r2SCAN predicts that orthorhombic Ti2TaIr3 (Pmma, No. 51) has a reflectance at 450 nm of 55 %, a reflectance at 550 nm of 53 %, a reflectance at 633 nm of 57 % and a reflectance at 650 nm of 57 %.
r2SCAN gives rhombohedral ScNb3(PO4)6 (R3, No. 146) a zz component of the Sc electric-field-gradient tensor in its principal axis system of 0.77 ×10²¹ V/m², a η_Q(Sc) of 0.00, a magnitude of e²qQ/h at the Sc site of 4.12 MHz and a highest Sc NQR frequency of 0.882 MHz.
r2SCAN gives CsGaCr2O8 (C2/m) an E above hull of 0.0 meV atom⁻¹, an atomization energy per atom of 4.75 eV atom⁻¹ and a theoretical density of 3.63 g/cm³.
r2SCAN with HSE06 band edges gives a sulfur-on-oxygen substitution in monoclinic LiC2O2 (C2/m, No. 12) (Wyck. 4h, x/a = 0, y/b = 0.26, z/c = 0.5) a (+1/0) charge transition level above the VBM of 0.58 eV and a (+1/0) charge transition level below the CBM of 3.12 eV.